Simulation summary

When CeTiGe in I4/mmm is calculated with r2SCAN meta-GGA, the plasma frequency is 1.69 eV, the rms Fermi velocity is 2.46 ×10⁵ m/s, the resistivity times mean free path is 47.8 ×10⁻¹⁶ Ω m², the lowest plasma frequency is 1.03 eV, the highest plasma frequency is 1.94 eV and the resistivity times mean free path along best axis is 36.8 ×10⁻¹⁶ Ω m².

When Pt$_2$RhTi$_5$ in #115 is calculated with r2SCAN meta-GGA, the plasma frequency is 3.41 eV, the rms Fermi velocity is 3.26 ×10⁵ m/s, the resistivity times mean free path is 14.6 ×10⁻¹⁶ Ω m², the lowest plasma frequency is 2.65 eV, the highest plasma frequency is 3.73 eV and the resistivity times mean free path along best axis is 12.1 ×10⁻¹⁶ Ω m².

We ran r2SCAN meta-GGA on Cu$_4$Hf$_3$ in #139 and found that its plasma frequency is 3.90 eV, its rms Fermi velocity is 4.90 ×10⁵ m/s, its resistivity times mean free path is 16.8 ×10⁻¹⁶ Ω m², its lowest plasma frequency is 2.25 eV, its highest plasma frequency is 4.50 eV and its resistivity times mean free path along best axis is 12.7 ×10⁻¹⁶ Ω m².

When Ga2SnSb in I-42d is calculated with r2SCAN+rVV10, the plasma frequency is 4.22 eV, the rms Fermi velocity is 6.13 ×10⁵ m/s, the resistivity times mean free path is 19.1 ×10⁻¹⁶ Ω m², the lowest plasma frequency is 4.08 eV, the highest plasma frequency is 4.50 eV and the resistivity times mean free path along best axis is 17.8 ×10⁻¹⁶ Ω m².

When Co$_3$SrGe$_2$ in #194 is calculated with r2SCAN meta-GGA, the plasma frequency is 3.41 eV, the rms Fermi velocity is 3.96 ×10⁵ m/s, the resistivity times mean free path is 21.8 ×10⁻¹⁶ Ω m², the lowest plasma frequency is 1.18 eV, the highest plasma frequency is 4.09 eV and the resistivity times mean free path along best axis is 15.6 ×10⁻¹⁶ Ω m².

When In$_2$CoLa$_6$ in #12 is calculated with r2SCAN meta-GGA, the plasma frequency is 2.36 eV, the rms Fermi velocity is 2.70 ×10⁵ m/s, the resistivity times mean free path is 25.7 ×10⁻¹⁶ Ω m², the lowest plasma frequency is 2.23 eV, the highest plasma frequency is 2.54 eV and the resistivity times mean free path along best axis is 22.9 ×10⁻¹⁶ Ω m².

When MnLi$_3$Sb$_4$O$_{12}$ in #1 is calculated with r2SCAN+U, the plasma frequency is 2.25 eV, the rms Fermi velocity is 5.58 ×10⁵ m/s, the resistivity times mean free path is 55.5 ×10⁻¹⁶ Ω m², the lowest plasma frequency is 1.88 eV, the highest plasma frequency is 2.60 eV and the resistivity times mean free path along best axis is 44.2 ×10⁻¹⁶ Ω m².

We ran r2SCAN meta-GGA on Y2MgNi2 in Cmmm and found that its plasma frequency is 3.92 eV, its rms Fermi velocity is 4.19 ×10⁵ m/s, its resistivity times mean free path is 14.5 ×10⁻¹⁶ Ω m², its lowest plasma frequency is 3.44 eV, its highest plasma frequency is 4.38 eV and its resistivity times mean free path along best axis is 11.4 ×10⁻¹⁶ Ω m².

We ran r2SCAN+rVV10 on La2MnSb4 in P-4m2 and found that its plasma frequency is 4.43 eV, its rms Fermi velocity is 9.20 ×10⁵ m/s, its resistivity times mean free path is 26.8 ×10⁻¹⁶ Ω m², its lowest plasma frequency is 1.14 eV, its highest plasma frequency is 5.37 eV and its resistivity times mean free path along best axis is 18.8 ×10⁻¹⁶ Ω m².

When Bi$_4$AgTe$_7$ in #164 is calculated with r2SCAN+rVV10, the plasma frequency is 1.72 eV, the rms Fermi velocity is 2.64 ×10⁵ m/s, the resistivity times mean free path is 48.2 ×10⁻¹⁶ Ω m², the lowest plasma frequency is 1.19 eV, the highest plasma frequency is 1.94 eV and the resistivity times mean free path along best axis is 39.7 ×10⁻¹⁶ Ω m².

We ran r2SCAN meta-GGA on Rh$_2$Sr in #194 and found that its plasma frequency is 4.01 eV, its rms Fermi velocity is 4.16 ×10⁵ m/s, its resistivity times mean free path is 13.7 ×10⁻¹⁶ Ω m², its lowest plasma frequency is 3.11 eV, its highest plasma frequency is 4.40 eV and its resistivity times mean free path along best axis is 12.1 ×10⁻¹⁶ Ω m².

We ran r2SCAN meta-GGA on Hf6ZrTi in Amm2 and found that its plasma frequency is 3.79 eV, its rms Fermi velocity is 4.29 ×10⁵ m/s, its resistivity times mean free path is 15.2 ×10⁻¹⁶ Ω m², its lowest plasma frequency is 3.74 eV, its highest plasma frequency is 3.88 eV and its resistivity times mean free path along best axis is 13.4 ×10⁻¹⁶ Ω m².

We ran r2SCAN meta-GGA on Mo$_{13}$Ti$_2$ in #2 and found that its plasma frequency is 5.79 eV, its rms Fermi velocity is 6.38 ×10⁵ m/s, its resistivity times mean free path is 10.0 ×10⁻¹⁶ Ω m², its lowest plasma frequency is 5.35 eV, its highest plasma frequency is 6.14 eV and its resistivity times mean free path along best axis is 9.27 ×10⁻¹⁶ Ω m².

When Sn$_4$La$_{10}$O$_3$ in #139 is calculated with r2SCAN meta-GGA, the plasma frequency is 3.10 eV, the rms Fermi velocity is 3.41 ×10⁵ m/s, the resistivity times mean free path is 18.6 ×10⁻¹⁶ Ω m², the lowest plasma frequency is 1.82 eV, the highest plasma frequency is 3.58 eV and the resistivity times mean free path along best axis is 14.2 ×10⁻¹⁶ Ω m².

We ran r2SCAN+rVV10 on C$_{28}$H$_{14}$I$_2$N$_4$S$_{12}$ in #2 and found that its plasma frequency is 0.16 eV, its rms Fermi velocity is 0.36 ×10⁵ m/s, its resistivity times mean free path is 793 ×10⁻¹⁶ Ω m², its lowest plasma frequency is 0.08 eV, its highest plasma frequency is 0.22 eV and its resistivity times mean free path along best axis is 451 ×10⁻¹⁶ Ω m².

We ran r2SCAN meta-GGA on Mg3VIr4 in P4/mmm and found that its plasma frequency is 4.89 eV, its rms Fermi velocity is 4.87 ×10⁵ m/s, its resistivity times mean free path is 12.4 ×10⁻¹⁶ Ω m², its lowest plasma frequency is 2.19 eV, its highest plasma frequency is 5.79 eV and its resistivity times mean free path along best axis is 9.06 ×10⁻¹⁶ Ω m².

When Zn$_3$Rh$_2$Ca in #191 is calculated with r2SCAN meta-GGA, the plasma frequency is 3.83 eV, the rms Fermi velocity is 5.56 ×10⁵ m/s, the resistivity times mean free path is 20.3 ×10⁻¹⁶ Ω m², the lowest plasma frequency is 2.47 eV, the highest plasma frequency is 5.64 eV and the resistivity times mean free path along best axis is 10.6 ×10⁻¹⁶ Ω m².

When YIr4Sn6 in I-42m is calculated with r2SCAN meta-GGA, the plasma frequency is 2.86 eV, the rms Fermi velocity is 4.62 ×10⁵ m/s, the resistivity times mean free path is 30.3 ×10⁻¹⁶ Ω m², the lowest plasma frequency is 1.94 eV, the highest plasma frequency is 3.22 eV and the resistivity times mean free path along best axis is 24.7 ×10⁻¹⁶ Ω m².

When AuIrHf in #107 is calculated with r2SCAN meta-GGA, the plasma frequency is 2.60 eV, the rms Fermi velocity is 3.14 ×10⁵ m/s, the resistivity times mean free path is 24.8 ×10⁻¹⁶ Ω m², the lowest plasma frequency is 2.13 eV, the highest plasma frequency is 2.81 eV and the resistivity times mean free path along best axis is 21.7 ×10⁻¹⁶ Ω m².

We ran r2SCAN meta-GGA on full-Heusler Rh2MnSb in Fm-3m and found that its plasma frequency is 5.50 eV, its rms Fermi velocity is 5.63 ×10⁵ m/s, its resistivity times mean free path is 11.1 ×10⁻¹⁶ Ω m² and its spin polarisation of current is 77 %.

We ran r2SCAN+rVV10 on Tl$_2$Rb$_2$Te$_2$S in #12 and found that its plasma frequency is 0.95 eV, its rms Fermi velocity is 4.13 ×10⁵ m/s, its resistivity times mean free path is 257 ×10⁻¹⁶ Ω m², its lowest plasma frequency is 0.33 eV, its highest plasma frequency is 1.45 eV and its resistivity times mean free path along best axis is 118 ×10⁻¹⁶ Ω m².

We ran r2SCAN meta-GGA on Hf4Se5S in C2/m and found that its plasma frequency is 2.73 eV, its rms Fermi velocity is 5.44 ×10⁵ m/s, its resistivity times mean free path is 38.2 ×10⁻¹⁶ Ω m², its lowest plasma frequency is 0.99 eV, its highest plasma frequency is 3.99 eV and its resistivity times mean free path along best axis is 19.1 ×10⁻¹⁶ Ω m².

We ran r2SCAN meta-GGA on Ir$_6$NbTi$_5$ in #71 and found that its plasma frequency is 3.56 eV, its rms Fermi velocity is 3.94 ×10⁵ m/s, its resistivity times mean free path is 18.3 ×10⁻¹⁶ Ω m², its lowest plasma frequency is 3.41 eV, its highest plasma frequency is 3.67 eV and its resistivity times mean free path along best axis is 14.7 ×10⁻¹⁶ Ω m².

When Zn$_2$CuRh in #225 is calculated with r2SCAN meta-GGA, the plasma frequency is 7.13 eV, the rms Fermi velocity is 8.03 ×10⁵ m/s and the resistivity times mean free path is 8.50 ×10⁻¹⁶ Ω m².